Calculated properties

- trigonal InSiTe3 [P-31m, no. 162]: rev-vdW-DF2 computed band gap of the free-standing monolayer 0.82 eV